r2SCAN meta-GGA gives Hf1 P2 S6 (R3, #146) a total magnetic moment per formula unit of 0.00 μB.
r2SCAN meta-GGA gives N6 Nb5 (P63/mcm, #193) a total magnetic moment per formula unit of 0.00 μB.
r2SCAN meta-GGA predicts that Ge2 O7 Si2 Sr1 (R-3, #148) has a total magnetic moment per formula unit of 0.00 μB.
r2SCAN+rVV10 gives Bi2 Sr2 Zn1 (Pmmn, #59) a total magnetic moment per formula unit of 0.00 μB.
r2SCAN+U gives F2 O1 V1 (P2, #3) a total magnetic moment per formula unit of 0.00 μB.
r2SCAN meta-GGA predicts that In5 N3 Ni10 Pd5 (P4/mmm, #123) has a total magnetic moment per formula unit of 0.00 μB.
r2SCAN meta-GGA gives Sc7Hf12ZrMo4N24 (C2) a total magnetic moment per formula unit of 0.00 μB.
LAK gives layered LiVO2 (R-3m, #166) (remark: in its own antiferromagnetic order) a total magnetic moment per formula unit of 0.00 μB.
PBE+U gives Mn5 Na2 O14 Si4 (P1, #1) (remark: another spin order may be lower) a total magnetic moment per formula unit of 5.0 μB.
r2SCAN+U gives Cr1 F6 Na1 Pd1 (R3, #146) a total magnetic moment per formula unit of 0.00 μB.
r2SCAN meta-GGA predicts that Cs1 Li1 O4 Te1 (I-4, #82) has a total magnetic moment per formula unit of 0.00 μB.
r2SCAN meta-GGA gives B2 Hf3 Ir5 (P4/mbm, #127) a total magnetic moment per formula unit of 0.00 μB.
HSE06 hybrid DFT predicts that B1 Cs1 O4 Ti1 (F-43m, #216) has a total magnetic moment per formula unit of 0.00 μB.
rSCAN gives As1 Fe1 (P63/mmc, #194) (remark: not the ground state) a total magnetic moment per formula unit of 1.58 μB.
optB86b-vdW predicts that Ca3 Li1 O6 Os1 (R-3c, #167) (remark: in its own antiferromagnetic order) has a total magnetic moment per formula unit of 0.00 μB.
r2SCAN meta-GGA gives Ca1 H3 Li1 (Imma, #74) a total magnetic moment per formula unit of 0.00 μB.
r2SCAN meta-GGA predicts that Ba6 Mn2 N6 O1 (R-3, #148) (remark: another spin order may be lower) has a total magnetic moment per formula unit of 2.00 μB.
DFT (PBE) gives double perovskite La2ZnTiO6 a total magnetic moment per formula unit of 0.00 μB.
DFT (PBEsol) gives GeFe2O4 (I-42m) (remark: not the ground state) a total magnetic moment per formula unit of 8.00 μB.
r2SCAN meta-GGA predicts that Mn2Co4GaGe (P4/mmm) has a total magnetic moment per formula unit of 9.3 μB.
r2SCAN+rVV10 predicts that MgIBr (P3m1) has a total magnetic moment per formula unit of 0.00 μB.
r2SCAN+U gives Sr3MnHf2O9 (P-3m1) a total magnetic moment per formula unit of 0.00 μB.
PBE0 gives Li2MgSiS4 (Pmn21) a total magnetic moment per formula unit of 0.00 μB.
r2SCAN+rVV10 predicts that Cs2 Ni1 P2 S6 (P21/c, #14) has a total magnetic moment per formula unit of 0.00 μB.
r2SCAN+rVV10 gives Al1 Se1 (R3m, #160) a total magnetic moment per formula unit of 0.00 μB.
DFT (PBE) predicts that NiAs-type CrSb (P63/mmc) (remark: other calculations of this phase find no net moment) has a total magnetic moment per formula unit of 2.80 μB.
r2SCAN+rVV10 predicts that Rb2PaNpTe4 (P2/m) has a total magnetic moment per formula unit of 6.0 μB.
PBEsol+SOC gives CePtIn3 (I4mm) (remark: another spin order may be lower) a total magnetic moment per formula unit of 0.65 μB.
r2SCAN+rVV10 gives KCuAl2Te4 (I-4) a total magnetic moment per formula unit of 0.00 μB.
DFT (PBEsol) predicts that Ir3 Si4 (I4122, #98) has a total magnetic moment per formula unit of 0.00 μB.
r2SCAN+U gives Fe1 Na1 O3 (R-3, #148) a total magnetic moment per formula unit of 0.00 μB.
HSE06 hybrid DFT gives DyAgTe2 (P-421m) (remark: other calculations of this phase find no net moment) a total magnetic moment per formula unit of 5.0 μB.